Calculated properties

- W₂ZrB₄ in #71: DFT-r2SCAN interband ε2 (3 eV) 14, interband ε2 (5 eV) 12
- trigonal HfS₂(0001) with a body-centered cubic W(110) overlayer: r²SCAN+rVV10 with HSE06 band edges (remark: this method failed a lab check: a barrier's change between two metals on one substrate) electron barrier 0.19 eV, hole barrier 1.66 eV
- LaMnO3 in Pnma: r²SCAN+U magnetisation 0.77 T, spin polarisation at Fermi level 100 %
- ZrLu₃N₄ in #194: DFT-r2SCAN spin polarisation of the current, negative for the minority spin 0.00 %, lowest plasma frequency of any direction 0.38 eV, highest plasma frequency of any direction 0.47 eV, resistivity times mean free path 372.9 10⁻¹⁶ Ω m², resistivity times mean free path, along the best axis 332.7 10⁻¹⁶ Ω m², resistivity times mean free path, along the worst axis 491.9 10⁻¹⁶ Ω m²
- Sn₃GaSc₂ in #141, (101) facet, 8.2-Å-thick slab: DFT-PBEsol surface energy 1.17 J/m²
- NiMnLaP₂ in #119: DFT-r2SCAN field gradient Vzz (La) -0.09 ×10²¹ V/m², field gradient's asymmetry (La) 0.00, quadrupole coupling size (La) 0.439 MHz, highest NQR line (La) 0.094 MHz, field gradient Vzz (Mn) 2.50 ×10²¹ V/m², field gradient's asymmetry (Mn) 0.00
- Li₂GeMoN₄ in #82: DFT-HSE06 lowest optical phonon at the zone centre (negative if imaginary) 248.9 cm⁻¹
- PtRu₂Zr₃ in #123: DFT-r2SCAN unscreened plasma energy of free electrons 5.01 eV, least unscreened plasma energy over polarisations 4.69 eV, lowest plasmon 11.95 eV, plasmonic quality −ε1/ε2 at 633 nm 0.01, sunlight absorbed by an opaque piece 41 %, daylight through a 10 nm film 28 %
- SnFeNb₆ in #200: DFT-r2SCAN electrons per atom (filled shells, Sn 5p) 2.8, band centre from the Fermi level (filled shells, Sn 5p) -3.45 eV
- PtSr₂LiN₂ in #47: DFT-r2SCAN unscreened plasma energy of free electrons 3.77 eV, least unscreened plasma energy over polarisations 0.49 eV, lowest plasmon 11.15 eV, interband onset 1.27 eV, sunlight absorbed by an opaque piece 61 %
- Ag3Ga7 in C2/m: DFT-r2SCAN reflectance (450 nm) 83 %, reflectance (550 nm) 84 %, reflectance (633 nm) 83 %, reflectance (650 nm) 83 %
- Ba₅Te₄Se in #71: r²SCAN+rVV10 energy above hull 12 meV/atom, cohesive energy 4.54 eV/atom, density 5.08 g/cm³, formation energy with spin-orbit coupling -2.153 eV/atom
- VZnSi₂O₆ in #15: r²SCAN+U mean Bader basin volume (Zn) 10.6 Å³, mean Bader basin volume (V) 10.1 Å³, mean Bader basin volume (Si) 2.8 Å³, mean Bader basin volume (O) 14.3 Å³
- Th₅Ge₄Te in #71: r²SCAN+rVV10 density 9.12 g/cm³, energy above competing phases 14 meV/atom, cohesive energy 6.06 eV/atom, states at Fermi level 0.41 per eV per atom
- SnZnSrF₆ in #149: DFT-r2SCAN volume 16.1 Å³ per atom
- ZnTi₄C₂ in #63: DFT-r2SCAN mean interband ε2 from 800 to 2500 nm 28
- ScSbO₄ in #30, (010) facet: DFT-r2SCAN surface energy 1.83 J/m²
- Hf4Pd3Pt in Pm: DFT-r2SCAN electrons per atom (filled shells, Hf 5d) 2.9, band centre from the Fermi level (filled shells, Hf 5d) -2.67 eV, electrons per atom (filled shells, Pd 4d) 9.1, band centre from the Fermi level (filled shells, Pd 4d) -4.14 eV, electrons per atom (filled shells, Pt 5d) 8.8, band centre from the Fermi level (filled shells, Pt 5d) -4.41 eV
- V₅KSe₈ in #8: DFT-r2SCAN elastic constant (C11) 93.3 GPa, elastic constant (C12) 29.8 GPa, elastic constant (C13) 35.0 GPa, elastic constant (C22) 119 GPa, elastic constant (C23) 34.1 GPa, elastic constant (C33) 90.2 GPa
- zinc-blende gallium arsenide, vacancy–indium complex (VAs–InGa): DFT-HSE06 metastable transition level above valence band (+1/0) 0.84 eV, metastable transition level below conduction band (+1/0) 0.51 eV, metastable transition level above valence band (0/-1) 0.83 eV, metastable transition level below conduction band (0/-1) 0.52 eV
- AlFeCsH₆ in #149: DFT-r2SCAN field gradient Vzz (Al) 3.75 ×10²¹ V/m², field gradient's asymmetry (Al) 0.00, quadrupole coupling size (Al) 13.3 MHz, highest NQR line (Al) 3.99 MHz, field gradient Vzz (H) 0.88 ×10²¹ V/m², field gradient's asymmetry (H) 0.89
- titanium orthosilicate in #65, at the lattice parameters of SnSiO₄: GW (G₀W₀@HSE06) calculated smallest direct gap 3.053 eV
- C₅H₉BCl₃CuNO₃ in #9: r²SCAN+rVV10 energy above hull 155 meV/atom, cohesive energy 4.46 eV/atom, density 2.05 g/cm³
- LaTlSeTe in R3m: PET-OMat-S (machine-learned potential) shear modulus (Hill average) 15.87 GPa, Young's modulus (Hill average) 40.17 GPa, elastic constant C11 53.82 GPa, elastic constant C12 17.07 GPa, elastic constant C13 19.56 GPa, elastic constant C33 39.10 GPa